DFT results

When thallium tin trichloride (No. 62) is calculated with PBE, the crystal density is 4.11 g/cm^3, the ΔE vs. competing phases is 11 meV atom⁻¹ and the cohesive energy (E_coh) is 2.96 eV/atom. We ran PBEsol on CsCl-type YRh and found that its density of states N(E) averaged over approximately EF ± 0.2 eV is 0.525 states/eV per atom, its mean Fermi speed is 4.880 10⁵ m/s, its Voigt–Reuss–Hill shear modulus is 37.92 GPa, its isotropic Young's modulus in the Voigt–Reuss–Hill (VRH) scheme is 103.0 GPa, its elastic stiffness c11 is 166.6 GPa and its elastic stiffness c12 is 98.53 GPa. We ran PBE+rVV10L on Ti2AgAl (No. 156) and found that its V/N is 16.9 Å³ per atom. We ran optB86b-vdW on WI2F6 (No. 42) and found that its total magnetic moment per atom is 0.00 μ_B/atom. When the (110) surface of TaRe2 (I4/mmm) (8.9 Å film) is calculated with PBE, the electron work function is 4.89 eV. When InSiP2N5 (No. 19) is calculated with r²SCAN with independent particles and HSE06's gap, at 589 nm, the refractive-index anisotropy Δn at 589 nm (when below the direct energy gap) is 0.099 and the refractive index n at 589 nm (below the direct band gap) is 2.41. When BaPb2F6 (P-3m1) is calculated with HSE06, the calculated E_gap is 6.06 eV. We ran PBEsol on HgMgS2 (No. 160) (remark: without LO-TO splitting) and found that its maximum zone-center phonon frequency (no LO-TO splitting) is 329 cm-1. We ran r2SCAN on Co7Pt (No. 187) and found that its crystal density is 11.10 g/cm^3, its ΔE vs. competing phases is 43 meV atom⁻¹, its cohesive energy (E_coh) is 4.86 eV/atom and its DOS at EF is 0.76 per eV per atom. When TiMo3 (No. 123) is calculated with EAM (force field), the V/N is 15.9 Å³ per atom. We ran r2SCAN on perovskite-type CeRh3B and found that its total magnetic moment per atom is 0.04 μ_B/atom. When RuIrNiAl3 (No. 99) is calculated with LDA, the ΔEf is -0.78 eV/atom. When MnFeNi4Ga2 (No. 166) is calculated with r2SCAN, the calculated E_gap is 0.00 eV. We ran PET-OMAD-S (machine-learned potential) on Mg8Sn3Si (No. 221) and found that its bulk modulus B is 41 GPa. When HfTi3H8 (No. 139) is calculated with PET-OMAD-S (machine-learned potential) (remark: doubtful: it relaxed to a cell whose proportions differ from the given one's by over 8%), the ΔEf is -0.59 eV/atom. We ran GW (G₀W₀@r²SCAN) on indium(I) tetrafluoroborate (No. 62) (start: r²SCAN) and found that its calculated E_gap is 7.79 eV. We ran r²SCAN+rVV10 on α-zinc pyrovanadate (No. 15) and found that its ΔEf is -2.26 eV/atom. When the (110) surface of MgNi2Ga (Fm-3m) (no spin) is calculated with r2SCAN, the specific surface energy is 1.32 J m⁻². When RbCdP (No. 109) is calculated with HSEsol, the total magnetic moment per atom is 0.00 μ_B/atom. We ran r2SCAN on the (100) face of Ir2BeAl (No. 225) and found that its electron work function is 4.46 eV. We ran r²SCAN with independent particles and HSE06's gap, at 589 nm on Ba8Ti3SiS16 (Pm) and found that its refractive-index anisotropy Δn at 589 nm (when below the direct energy gap) is 0.071 and its refractive index n at 589 nm (below the direct band gap) is 2.44. We ran r²SCAN+rVV10 on NbReO6 (No. 146) and found that its ΔEf is -2.19 eV/atom. We ran PBE+D3(BJ) on T2-MgAl2C2 (No. 164) and found that its electron band mass is 0.36 mₑ. We ran PBEsol on LaMgCd (P-6m2) and found that its V/N is 26.0 Å³ per atom.